Compound	Symmetry	Case	Functional	Result
Cu18Sc17AlO36	P-3m1	element: Al	r²SCAN, harmonic, at constant volume	r²SCAN-calculated harmonic lattice heat capacity C_v at 298 K 1397 J/(mol K)
Al₅Rh₃Y₂	Cmc2₁, orthorhombic	-	r2SCAN	E_hull 104 meV/atom; cohesive energy of the solid 5.10 eV atom⁻¹; density of states at the Fermi level 0.48 per eV per atom; γ_bare 11.4 mJ/(mol K²); crystallographic density D_x 5.84 g/cm^3